DFT results

We ran r2SCAN+rVV10 shifted to the HSE06 gap on Rb2Zn2Te2S (C2/m) and found that its computed offset of the absorption onset above the band gap is 0.29 eV, its photon energy at which the direct absorption coefficient reaches 10 μm⁻¹ is 3.58 eV, its α at 589 nm (direct transitions only) is 0.00 per μm and its η_max of an ideal 0.5 μm thick solar cell (direct transitions only) is 7.7 %.
We ran r2SCAN+U+rVV10 shifted to the HSE06 gap on tetragonal Rb2MnCl4F2 (No. 139) and found that its computed offset of the absorption onset above the band gap is 0.18 eV, its photon energy at which the direct absorption coefficient reaches 10 μm⁻¹ is 2.78 eV, its α at 589 nm (direct transitions only) is 0.00 per μm and its η_max of an ideal 0.5 μm thick solar cell (direct transitions only) is 13.8 %.
When monoclinic Pr5C2Br9 (No. 14) is calculated with r2SCAN+rVV10 shifted to the HSE06 gap (remark: 4f levels left out), the computed offset of the absorption onset above the band gap is 0.02 eV, the photon energy at which the direct absorption coefficient reaches 10 μm⁻¹ is 2.52 eV, the α at 589 nm (direct transitions only) is 0.00 per μm and the η_max of an ideal 0.5 μm thick solar cell (direct transitions only) is 19.1 %.
When BiSbSe3 (Pnma) is calculated with r2SCAN shifted to the HSE06 gap with spin–orbit coupling, the computed offset of the absorption onset above the band gap is 0.11 eV, the photon energy at which the direct absorption coefficient reaches 10 μm⁻¹ is 1.42 eV, the α at 589 nm (direct transitions only) is 36 per μm and the η_max of an ideal 0.5 μm thick solar cell (direct transitions only) is 27.8 %.
We ran r2SCAN+rVV10 shifted to the HSE06 gap on orthorhombic KNa2P (No. 59) and found that its computed offset of the absorption onset above the band gap is 0.18 eV, its photon energy at which the direct absorption coefficient reaches 10 μm⁻¹ is 2.10 eV, its α at 589 nm (direct transitions only) is 10 per μm and its η_max of an ideal 0.5 μm thick solar cell (direct transitions only) is 27.0 %.
When orthorhombic LaPS (No. 62) is calculated with r2SCAN shifted to the HSE06 gap, the computed offset of the absorption onset above the band gap is 0.75 eV, the photon energy at which the direct absorption coefficient reaches 10 μm⁻¹ is 2.62 eV, the α at 589 nm (direct transitions only) is 5.2 per μm and the η_max of an ideal 0.5 μm thick solar cell (direct transitions only) is 11.9 %.
We ran r2SCAN+rVV10 shifted to the HSE06 gap on PdSe2Br6 (P-1) and found that its computed offset of the absorption onset above the band gap is 0.16 eV, its photon energy at which the direct absorption coefficient reaches 10 μm⁻¹ is 2.62 eV, its α at 589 nm (direct transitions only) is 0.00 per μm and its η_max of an ideal 0.5 μm thick solar cell (direct transitions only) is 13.4 %.
When MgMnZrS4 (Imma) is calculated with r2SCAN shifted to the HSE06 gap, the computed offset of the absorption onset above the band gap is 1.06 eV, the photon energy at which the direct absorption coefficient reaches 10 μm⁻¹ is 2.32 eV, the α at 589 nm (direct transitions only) is 1.2 per μm and the η_max of an ideal 0.5 μm thick solar cell (direct transitions only) is 10.9 %.
When AgHg2RhF8 (P2/m) is calculated with r2SCAN+rVV10 shifted to the HSE06 gap, the computed offset of the absorption onset above the band gap is 0.32 eV, the photon energy at which the direct absorption coefficient reaches 10 μm⁻¹ is 4.09 eV, the α at 589 nm (direct transitions only) is 0.00 per μm and the η_max of an ideal 0.5 μm thick solar cell (direct transitions only) is 12.2 %.
When monoclinic LiPtCl4 (No. 15) is calculated with r2SCAN+rVV10 shifted to the HSE06 gap, the computed offset of the absorption onset above the band gap is 0.03 eV, the photon energy at which the direct absorption coefficient reaches 10 μm⁻¹ is 2.12 eV and the η_max of an ideal 0.5 μm thick solar cell (direct transitions only) is 13.1 %.
We ran r2SCAN shifted to the HSE06 gap on monoclinic Ba(O2)3 (No. 15) and found that its computed offset of the absorption onset above the band gap is 0.02 eV and its photon energy at which the direct absorption coefficient reaches 10 μm⁻¹ is 0.69 eV.
When triclinic AgPdBr3 (No. 2) is calculated with r2SCAN+rVV10 shifted to the HSE06 gap, the computed offset of the absorption onset above the band gap is 0.09 eV, the photon energy at which the direct absorption coefficient reaches 10 μm⁻¹ is 2.62 eV, the α at 589 nm (direct transitions only) is 0.00 per μm and the η_max of an ideal 0.5 μm thick solar cell (direct transitions only) is 14.4 %.
When BiCdSe2Cl (C2/m) is calculated with r2SCAN shifted to the HSE06 gap with spin–orbit coupling, the computed offset of the absorption onset above the band gap is 0.33 eV, the photon energy at which the direct absorption coefficient reaches 10 μm⁻¹ is 2.29 eV, the α at 589 nm (direct transitions only) is 3.8 per μm and the η_max of an ideal 0.5 μm thick solar cell (direct transitions only) is 20.7 %.
We ran r2SCAN+rVV10 shifted to the HSE06 gap on trigonal AmSn3I8 (No. 156) and found that its computed offset of the absorption onset above the band gap is 0.28 eV, its photon energy at which the direct absorption coefficient reaches 10 μm⁻¹ is 3.67 eV, its α at 589 nm (direct transitions only) is 3.2 per μm and its η_max of an ideal 0.5 μm thick solar cell (direct transitions only) is 23.5 %.
When orthorhombic K2CaCdP2 (No. 72) is calculated with r2SCAN+rVV10 shifted to the HSE06 gap, the computed offset of the absorption onset above the band gap is 0.32 eV, the photon energy at which the direct absorption coefficient reaches 10 μm⁻¹ is 2.75 eV, the α at 589 nm (direct transitions only) is 0.64 per μm and the η_max of an ideal 0.5 μm thick solar cell (direct transitions only) is 16.5 %.
When monoclinic OsPS (No. 14) is calculated with r2SCAN shifted to the HSE06 gap, the computed offset of the absorption onset above the band gap is 0.39 eV, the photon energy at which the direct absorption coefficient reaches 10 μm⁻¹ is 2.17 eV, the α at 589 nm (direct transitions only) is 6.1 per μm and the η_max of an ideal 0.5 μm thick solar cell (direct transitions only) is 16.7 %.
We ran r2SCAN+rVV10 shifted to the HSE06 gap on C14H14N4O3 (P-1) and found that its computed offset of the absorption onset above the band gap is 0.07 eV, its photon energy at which the direct absorption coefficient reaches 10 μm⁻¹ is 2.90 eV, its α at 589 nm (direct transitions only) is 0.00 per μm and its η_max of an ideal 0.5 μm thick solar cell (direct transitions only) is 10.6 %.
When Ca4BiSbI2 (P2/m) is calculated with r2SCAN shifted to the HSE06 gap with spin–orbit coupling, the computed offset of the absorption onset above the band gap is 0.51 eV, the photon energy at which the direct absorption coefficient reaches 10 μm⁻¹ is 2.31 eV, the α at 589 nm (direct transitions only) is 5.7 per μm and the η_max of an ideal 0.5 μm thick solar cell (direct transitions only) is 20.1 %.
We ran r2SCAN shifted to the HSE06 gap on CrAsS (Pca21) and found that its computed offset of the absorption onset above the band gap is 0.56 eV, its photon energy at which the direct absorption coefficient reaches 10 μm⁻¹ is 2.40 eV, its α at 589 nm (direct transitions only) is 0.00 per μm and its η_max of an ideal 0.5 μm thick solar cell (direct transitions only) is 12.7 %.